First-principles data

1. Ag1 Al2 Cu1 O4 in #187, (0001) in-plane biaxial strain of -1.2%: M06-SX theoretical energy gap 2.9 eV
2. C11H14BrKN4O2Pt in #12: r2SCAN+rVV10 (remark: elastically unstable) density 2.53 g/cc
3. Ba2 Pd5 Sb1 in #107: r2SCAN antimony 5p occupation number per atom 3.7, Sb 5p-band center vs. EF (occupied states) -3.00 eV
4. TaNi3Al2 in P4/mmm: optPBE-vdW softest optical mode frequency at q = 0 (negative if unstable) 106.9 cm-1
5. Bi1 O14 Ru4 Y3 in #166: r2SCAN (remark: may be too low, without LO-TO splitting) phonon cutoff frequency 700 cm-1
6. B4 Ba1 Bi2 O10 in #14, barium vacancy defect (Vac_Ba): r2SCAN with HSE06 band edges (remark: further charges may be stable) trap level Et − Ev (4+/2+) 0.17 eV, trap depth Ec − Et (4+/2+) 4.53 eV, trap level Et − Ev (-/2-) 1.30 eV, trap depth Ec − Et (-/2-) 3.40 eV
7. Be4 Mg3 S1 Te6 in #160: MACE-MPA-0 (machine-learned potential) (remark: without LO-TO splitting) maximum zone-center phonon frequency (no LO-TO splitting) 504 cm-1
8. Sr2LaSi in P21/c: r2SCAN atomic volume 40 Å³/atom
9. Br1 Cl3 Pu2 in #12: r2SCAN+U saturation magnetization 0.69 T
10. Ga1 Li1 O6 Si2 in #21, fixed LiAlSi2O6 cell: HSE06+BSE EB of the lowest-lying direct exciton 1.306 eV, optical gap (lowest bright exciton) 5.673 eV, n_BSE(589 nm) 1.653
11. Ge1 Mo7 in #200: PBEsol average DOS within approximately ±0.2 eV of the Fermi level 0.815 states/eV per atom, Hill shear modulus 87.19 GPa, E_Hill 235.3 GPa, elastic stiffness c11 457.5 GPa, elastic stiffness c12 161.6 GPa, elastic stiffness c44 60.30 GPa
12. Ba2 Ce1 Np1 S6 in #14: HSE06 theoretical energy gap 2.0 eV
13. Rh2 Sn1 Te1 in #14: r2SCAN theoretical energy gap 0.0 eV
14. CaYTe2 in R-3m: r2SCAN+rVV10 ε1 at 633 nm 2.8, optical dielectric constant (imaginary part, 633 nm) 1.8
15. Cl6 Cs1 Mg1 Ni1 in #5: r2SCAN+U+rVV10 formation energy from the elements -1.5 eV per atom
16. CrZr2Se4 in C2/m: r2SCAN size of the Zr NMR quadrupolar coupling CQ 16.0 MHz, highest nuclear quadrupole resonance frequency of zirconium 4.79 MHz
17. Br6 La1 Rb1 Sn1 in #149, (11-20) biaxial strain, ε∥ = +2%, ε⊥ = 0: r2SCAN (remark: without LO-TO splitting) maximum zone-center phonon frequency (no LO-TO splitting) 160 cm-1
18. Bi3(TeO6)(BO3) in P63, at 600 K: r2SCAN lattice heat conductivity 1.4 W/m-K, isotopically pure lattice thermal conductivity 1.4 W/m-K, lattice thermal conductivity at a grain size of 100 nm 1.2 W/m-K, thermal diffusivity due to phonons 0.51 mm²/s, heat capacity at constant volume (Cv) 2.68 MJ/(m³ K), heat-capacity-weighted anharmonic linewidth (% of frequency) 5.5
19. Mo(110) on LaScO3(100) (orthorhombic perovskite structure): r2SCAN+rVV10 (remark: this method failed a lab check: a work of adhesion's change between two substrates) separation work 1.98 J m-2, work of adhesion (capped at twice the metal surface energy) 1.98 J m-2, Young–Dupré contact angle 114 °
20. Al1 Mn1 Te4 in #10: r2SCAN+rVV10 atomic volume 27 Å³/atom
21. Zn3TeSe2 in Cc, at 300 K: r2SCAN+rVV10 phonon frequency below which 50% of the heat is carried 39 cm-1, phonon frequency below which 90% of the heat is carried 91 cm-1
22. S5 Sc4 Se1 in #12, magnesium replacing scandium (Mg_Sc), Wyckoff position 4i (0.49, 0, 0.73): r2SCAN with HSE06 band edges (remark: further charges may be stable) number of unpaired electrons per defect of charge 0 1, number of unpaired electrons per defect of charge -1 0.00
23. BaMo0.5W0.5O4 in I41/a, random alloy: r2SCAN atomic volume 17 Å³/atom
24. Hf2 Rh1 Ti1 in #123: PBEsol incompressibility 147 GPa